First-principles data

MgBeSi2As4 (I-4) was studied in DFT-r2SCAN, where its VB1–VB2 splitting equals 0.00 eV.